Simulation summary

Crystal & Space group & Theory & Result \\
\hline
Ti3Zn3O & Fd-3m & DFT (r2SCAN) & average on-site force constant of Ti 157 N/m; average on-site force constant of Zn 130 N/m; average on-site force constant of O 182 N/m \\
BiSc(BO3)2 & R-3 & DFT (r2SCAN) & average on-site force constant of Bi 156 N/m; average on-site force constant of Sc 243 N/m; average on-site force constant of B 603 N/m; average on-site force constant of O 303 N/m \\
monoclinic LaAu$_2$O$_4$ & C2/c, No. 15 & DFT (r2SCAN) & average on-site force constant of La 151 N/m; average on-site force constant of Au 326 N/m; average on-site force constant of O 162 N/m \\
AgGaO2 & I-42d & DFT (r2SCAN) & average on-site force constant of Ag 48 N/m; average on-site force constant of Ga 357 N/m; average on-site force constant of O 225 N/m \\
monoclinic La$_2$MnTiS$_6$ & P2$_1$/c, No. 14 & DFT (r2SCAN) & average on-site force constant of La 106 N/m; average on-site force constant of Mn 72 N/m; average on-site force constant of Ti 120 N/m; average on-site force constant of S 102 N/m \\
MnAuSn & F-43m & DFT (r2SCAN) & average on-site force constant of Mn 74 N/m; average on-site force constant of Au 132 N/m; average on-site force constant of Sn 121 N/m \\
cubic NbFeRuGa & F$\bar{4}$3m, No. 216 & DFT (r2SCAN) & average on-site force constant of Nb 231 N/m; average on-site force constant of Fe 159 N/m; average on-site force constant of Ru 244 N/m; average on-site force constant of Ga 153 N/m \\
monoclinic Ga$_2$V$_3$O$_8$ & C2/c, No. 15 & r2SCAN+U & average on-site force constant of Ga 329 N/m; average on-site force constant of V 322 N/m; average on-site force constant of O 239 N/m \\
kanonaite (MnAlSiO$_5$) & - & r2SCAN+U & average on-site force constant of Mn 375 N/m; average on-site force constant of Al 351 N/m; average on-site force constant of Si 718 N/m; average on-site force constant of O 322 N/m \\
MgMnIn4S8 & R3m & DFT (r2SCAN) & average on-site force constant of Mg 98 N/m; average on-site force constant of Mn 75 N/m; average on-site force constant of In 126 N/m; average on-site force constant of S 117 N/m \\
orthorhombic BiCu$_2$O$_2$(PO$_4$) & Pnma, No. 62 & DFT (r2SCAN) & average on-site force constant of Bi 192 N/m; average on-site force constant of Cu 199 N/m; average on-site force constant of P 945 N/m; average on-site force constant of O 276 N/m \\
BaSr2As2 & P-3m1 & r2SCAN+rVV10 & average on-site force constant of Ba 47 N/m; average on-site force constant of Sr 73 N/m; average on-site force constant of As 70 N/m \\